Calculations on Nb8In [I4/mmm] with r2SCAN yield a resistivity temperature coefficient α at 300 K of 0.36 % per K, a volume resistivity at 77 K of 8.8 micro-ohm cm, an electrical resistivity ρ at 300 K of a 8 nm wire oriented along the most favourable of the three axes of 32 micro-ohm cm, a 300 K current-weighted mean free path of conduction electrons of 2.1 nm, a transport relaxation time τ$_{tr}$ (Drude model, 300 K) of 4.7 fs and an electronic thermal conductivity from the Wiedemann–Franz law at 300 K of 14 W/(m·K).